{"compound": "rhombohedral Cr3MnTa2", "space_group": "R-3m", "method": "r2SCAN", "resistivity times mean free path along worst axis [×10⁻¹⁶ Ω m²]": 26.2}